First-principles data

| Formula | Symmetry | Theory | Result |
|---|---|---|---|
| Sr₂ZrTiO₆ | P4/mmm, #123 | rigid-ion Morse (force field) | cell volume 133.2 Å³; number of formula units Z 1; volume per atom 13.32 Å³ |
| ordered Mg₀.₆₂₅Zn₀.₃₇₅O | Pm, #6 | PBEsol | conventional cell volume 190.0 Å³; number of atoms in the cell 16 |
| La₃Pd₂Ge₂ | Immm, #71 | HSE06 | cell volume 357.1 Å³; number of atoms in the cell 14; volume per atom 25.50 Å³ |
| Al₃NP₂ | Imm2, #44 | PBEsol+D3 | volume of the unit cell (Z = 2) 197.3 Å³ |
| Fe₂CoNi | P4/mmm, #123 | EAM (force field) | volume of the conventional unit cell 45.46 Å³; number of atoms in the cell 4 |
| TaCo | Cmcm | PBEsol | cell volume V (24 atoms) 328.6 Å³; volume per atom 13.69 Å³ |
| LaRh2Li4 | I4/mmm | r2SCAN+SOC | unit cell volume 225.3 Å³; number of atoms in the cell 14 |
| Mn₃As₂ | C2/m, #12 | r2SCAN+rVV10 | conventional cell volume 366.6 Å³; number of atoms in the cell 20 |
| MgMnO₂(OH)₂ | Fdd2, #43 | PBE | cell volume (64 atoms) 507.5 Å³ |
| Ga₄TeSeS₂ | P3m1, #156 | PET-MAD-S 1.6+D3(BJ) (machine-learned potential) | conventional cell volume 193.8 Å³; number of atoms in the cell 8 |
| LiCl₂ | P-1, #2 | r2SCAN+rVV10 | unit-cell volume 124.7 Å³; number of formula units Z 2 |
| PtPd₂Zn₆ | C2/m, #12 | PBEsol | unit cell volume (18 atoms) 248.5 Å³ |
| HfW₂N | Cmmm, #65 | HSE03 | unit-cell volume 116.4 Å³; number of atoms in the cell 8 |
| Ti5Rh3 | Im-3m | HSE06 | volume of the conventional unit cell 236.4 Å³; number of atoms in the cell 16 |
| TlSrI₃ | R3c, #161 | HSEsol | conventional cell volume (hexagonal axes) 1385 Å³; number of formula units Z 6; volume per atom 46.17 Å³ |
| niobium metal | Fm-3m, #225 | PBEsol | cell volume V 73.31 Å³; number of atoms in the cell 4 |
| Li₂CaMgCl₆ | R3, #146 | HSE06 | unit cell volume (hexagonal axes, 30 atoms) 654.2 Å³ |
| Mg₂SeCl₂ | P-3m1, #164 | r2SCAN+D3(BJ) | cell volume 106.5 Å³; number of atoms in the cell 5 |
| BaCaTi₂O₆ | Pmm2, #25 | PBEsol | unit cell volume (10 atoms) 120.8 Å³; volume per atom 12.08 Å³ |
| HfZr | R-3m, #166 | SevenNet-l3i5 (machine-learned potential) | unit cell volume (hexagonal axes) 137.8 Å³; number of formula units Z 3 |
| LuRu₂B₂ | Fddd, #70 | r²SCAN | cell volume 555.6 Å³; number of formula units Z 8 |
| HfRu₂B₂ | I4/mmm, #139 | HSE06 | cell volume V 120.3 Å³; number of formula units Z 2 |
| NaYCo4O8 | F-43m | r²SCAN | unit cell volume (56 atoms) 585.3 Å³ |
| NdTeF | P4/nmm, #129 | r2SCAN+rVV10 | volume of the conventional unit cell (6 atoms) 132.7 Å³ |